First-principles data

crystal & space group & functional & remark & result \\
\hline
V$_{6}$AlGe & Amm2, #38 & DFT (LDA) & - & cell volume 207.4 Å³; number of atoms in the cell 16; volume per atom 12.96 Å³ \\
TlNbS$_{3}$ & Pnma, #62 & DFT-r2SCAN & - & cell volume 471.2 Å³; number of atoms in the cell 20 \\
MgPt$_{2}$In & I4/mmm, #139 & DFT-PBEsol & - & volume of the unit cell 130.2 Å³; number of atoms in the cell 8 \\
AuAg & P-6m2, #187 & rev-vdW-DF2 & - & volume of the unit cell 43.27 Å³; number of formula units Z 1 \\
Cd$_{2}$YNbO$_{6}$ & Fm-3m, #225 & DFT (LDA) & - & conventional cell volume (40 atoms) 542.8 Å³ \\
RbFePuS$_{3}$ & P2$_{1}$/m, #11 & r2SCAN+rVV10 & - & volume of the unit cell (12 atoms) 321.5 Å³; volume per atom 26.79 Å³ \\
TaTi$_{2}$S$_{5}$Se & P3m1, #156 & BEEF-vdW & doubtful: it relaxed to a cell whose proportions differ from the given one's by over 8% & volume of the conventional unit cell (9 atoms) 194.3 Å³ \\
Nb$_{6}$AlGa & P-4m2, #115 & DFT-PBEsol & - & unit-cell volume 269.8 Å³; number of formula units Z 2; volume per atom 16.86 Å³ \\
La$_{2}$YLi$_{3}$O$_{6}$ & C2/m, #12 & SevenNet-l3i5 (machine-learned potential) & - & unit cell volume 413.4 Å³; number of atoms in the cell 24 \\
PoGa$_{2}$Se$_{4}$ & I4/m, #87 & DFT-r2SCAN & - & unit cell volume (14 atoms) 387.4 Å³; volume per atom 27.67 Å³ \\
InSbSe3 & R3m & PET-OMAD-S+D3(BJ) (machine-learned potential) & - & volume of the unit cell (hexagonal axes) 361.3 Å³; number of atoms in the cell 15 \\
Zr$_{3}$HgC$_{2}$Sb$_{2}$ & R-3m, #166 & DFT-r2SCAN & - & cell volume (hexagonal axes, Z = 3) 495.8 Å³; volume per atom 20.66 Å³ \\
GdNi5 & P6/mmm & DFT-r2SCAN & - & unit cell volume 80.10 Å³; number of formula units Z 1 \\
Al$_{2}$Se$_{2}$S & C2/m, #12 & r2SCAN+rVV10 & - & unit cell volume 454.0 Å³; number of formula units Z 4; volume per atom 22.70 Å³ \\
B1 HfC & - & PET-OMat-S (machine-learned potential) & - & unit cell volume (8 atoms) 100.2 Å³ \\
Sr$_{2}$FeO$_{3}$Cl & P4/nmm, #129 & r2SCAN+U & - & volume of the unit cell 222.0 Å³; number of formula units Z 2 \\
TlCuThSe$_{3}$ & Cmcm, #63 & r2SCAN+rVV10 & - & unit cell volume (24 atoms) 646.6 Å³; volume per atom 26.94 Å³ \\
WPdPt & Cmcm, #63 & PET-OMat-S (machine-learned potential) & - & volume of the conventional unit cell 183.7 Å³; number of atoms in the cell 12 \\
Li$_{2}$ScHfN$_{3}$ & P2$_{1}$/m, #11 & DFT-r2SCAN & - & cell volume V 144.5 Å³; number of formula units Z 2 \\
NaZrCl$_{4}$ & P2/m, #10 & HSE06+D3 & - & unit cell volume (Z = 2) 282.8 Å³ \\
Mg2AgF5 & Cmcm & DFT-r2SCAN & - & unit cell volume 395.6 Å³; number of formula units Z 4 \\
MnN & Fm-3m, #225 & WC & not the ground state & unit cell volume (8 atoms) 67.10 Å³ \\
HfZrO$_{4}$ & P2$_{1}$, #4 & DFT-PBE & - & volume of the conventional unit cell 143.1 Å³; number of atoms in the cell 12 \\
Fe3Co7 & P4/mmm & DFT-r2SCAN & - & unit cell volume (10 atoms) 112.2 Å³ \\